orthorhombic PuSn2 (Cmmm) by HSE (remark: doubtful: it relaxed to a cell whose proportions differ from the given one's by over 8%) => density of states within about 0.4 eV of the Fermi level 0.538 states/eV per atom, largest spin moment on one atom 5.147 μB